Simulation summary

crystal & space group & method & result \\
\hline
Tl6PbI8 & Fm-3m, No. 225 & r2SCANh & conventional cell volume (Z = 4) 2785 Å³ \\
AgNbO3 & Cmcm, No. 63 & HSE & cell volume 483.6 Å³; number of formula units Z 8; volume per atom 12.09 Å³ \\